Calculated properties

La2PdPtO6 (C2/m) by r2SCAN → mean Bader basin volume (La) 18.1 Å³, mean Bader basin volume (Pd) 16.0 Å³, mean Bader basin volume (Pt) 12.9 Å³, mean Bader basin volume (O) 11.8 Å³